According to r²SCAN, Y2Ir9B6 in P6/mmm has an E_above_hull of 0.0 meV/atom, a cohesive energy of 7.10 eV per atom, a N(EF) of 0.21 per eV per atom, an unenhanced Sommerfeld coefficient γ of 8.3 mJ/(mol K²), a calculated density of 13.98 g/cm^3 and a formation energy per atom including spin-orbit coupling of -0.636 eV per atom. According to PBEsol+DMFT, the (111) surface of Mn3Ir in Pm-3m (8.2 Å film) has an electronic specific heat coefficient of 22.816 mJ/(mol K²). According to r²SCAN, TaPd5Cu2 in I4/mmm has an E_above_hull of 0.0 meV/atom, a cohesive energy of 4.85 eV per atom, a N(EF) of 0.31 per eV per atom, an unenhanced Sommerfeld coefficient γ of 5.92 mJ/(mol K²), a calculated density of 12.25 g/cm^3 and a formation energy per atom including spin-orbit coupling of -0.317 eV per atom. According to PBEsol+DMFT, V2STe3 in P-3m1 has an electronic specific heat coefficient of 41.616 mJ/(mol K²). According to PBEsol+DMFT, Cu3O5Sr2 in Cmmm, No. 65 has an electronic specific heat coefficient of 10.68 mJ/(mol K²). According to r2SCAN, harmonic, at constant volume, As2K3Te4 in P21/c, No. 14 has a Cv (r2SCAN, harmonic, T = 298 K) of 218.7 J/(mol K). According to r2SCAN+rVV10, C3I6OY7 in Pmma, No. 51 has an E_above_hull of 0.0 meV/atom, a cohesive energy of 5.32 eV per atom, a N(EF) of 0.24 per eV per atom, an unenhanced Sommerfeld coefficient γ of 9.5 mJ/(mol K²), a calculated density of 5.10 g/cm^3 and a formation energy per atom including spin-orbit coupling of -1.482 eV per atom. According to r²SCAN, Al2V3 in C2/c, No. 15 has a cohesive energy of 4.43 eV per atom, a N(EF) of 0.78 per eV per atom, an unenhanced Sommerfeld coefficient γ of 9.15 mJ/(mol K²) and a calculated density of 4.92 g/cm^3. According to r²SCAN, BiSn4Sr3 in I4/mcm, No. 140 has an E_above_hull of 13 meV/atom, a cohesive energy of 3.28 eV per atom, a N(EF) of 0.54 per eV per atom, an unenhanced Sommerfeld coefficient γ of 10.24 mJ/(mol K²), a calculated density of 6.03 g/cm^3 and a formation energy per atom including spin-orbit coupling of -0.708 eV per atom. According to r2SCAN+U, Rb2MnF4 in I4/mmm has a CV,m at 50 K of 56.0 J/(mol K), a CV,m at 100 K of 108.5 J/(mol K), a CV,m at 200 K of 148.4 J/(mol K), a CV,m at 298 K of 161.7 J/(mol K), a CV,m at 600 K of 170.8 J/(mol K) and a CV,m at 1000 K of 173.6 J/(mol K). According to PBEsol+DMFT, Hf3Ti2In in Cmmm has an electronic specific heat coefficient of 19.644 mJ/(mol K²). According to PET-MAD, harmonic, at constant volume, on a structure that the potential relaxed and DFT didn't, ordered In0.5Al1.5O3 in C2/c, No. 15 has a constant-volume heat capacity CV at 298 K (MLIP, harmonic approximation) of 84.5 J/(mol K). At the PBEsol+DMFT level, B2MoTa in Amm2, No. 38 shows an electronic specific heat coefficient of 3.932 mJ/(mol K²). At the a learned potential, harmonic, at constant volume, without any electrons' part, on a structure that the potential relaxed and DFT didn't level, O5Sc2Si in C2/c, No. 15 shows a constant-volume heat capacity CV at 298 K (MLIP, harmonic approximation) of 134.4 J/(mol K). According to r²SCAN, In-doped PdSn2 (In on 8/16 Sn sites) has a volume change on formation from the elements of -7.34 %, a formation energy (E_form) of -0.466 eV/atom and a decomposition energy (compound minus competing phases) of -0.0083 eV/atom. As measured, Fe (Im-3m) has a Grüneisen parameter of 1.6 (derived from expansion, compressibility and heat capacity). As measured, Fe (alpha, bcc, Im-3m) has a linear thermal expansion coefficient of 11.76 10⁻⁶/K. As measured, Fe (phase not stated) has a heat capacity of 25.1 J/(mol K) (298 K, given as Cv). As measured, Fe (α, Im-3m) has a standard entropy of 6.52 cal/(mol K) (298 K). At the PET-OMAD-S (machine-learned potential) level, Fe in Fm-3m, No. 225 shows a mean linear expansion coefficient α at 300 K of 11.05 ×10⁻⁶ K⁻¹, a mean Gruneisen parameter ⟨γ⟩ (300 K) of 2.604, a Cp (300 K) of 23.28 J/(mol K) and an entropy S at T = 298.15 K of 24.97 J/(mol K).